Within r²SCAN, BaCu2P2 in I4/mmm is found to have a unit-cell volume (Z = 2) of 192.4 Å³ and a volume per atom of 19.24 Å³.
Within r²SCAN+D3(BJ), SnO<sub>2</sub> in Ibam, no. 72 is found to have a cell volume of 608.1 Å³, a number of atoms in the cell of 36 and a volume per atom of 16.89 Å³.